DFT results

delafossite AgInO2 [R-3m] by r²SCAN+SOC -> valence-band spin splitting 0.00 meV, VB spin-splitting coefficient α 0.00 eV Å, conduction-band spin splitting Δ_c 0.00 meV, SOC-induced spin-splitting parameter α (conduction band) 0.00 eV Å
LaTaN3 [P21/c] by r²SCAN+SOC -> valence-band spin splitting 0.00 meV, VB spin-splitting coefficient α 0.00 eV Å, conduction-band spin splitting Δ_c 0.00 meV, SOC-induced spin-splitting parameter α (conduction band) 0.00 eV Å
Cs3AuF6 [P4/mnc] by r²SCAN+SOC -> valence-band spin splitting 0.00 meV, VB spin-splitting coefficient α 0.00 eV Å, conduction-band spin splitting Δ_c 0.00 meV, SOC-induced spin-splitting parameter α (conduction band) 0.00 eV Å
sulfuryl azide fluoride [Cc] by r²SCAN+SOC -> valence-band spin splitting 0.00 meV, conduction-band spin splitting Δ_c 0.00 meV